Simulation summary

- Cu2MgO3 (space group Pmmn), compare: mixture: LDA against the same mixture relaxed again energy above the competing phase assemblage in the local-density approximation 56 meV/atom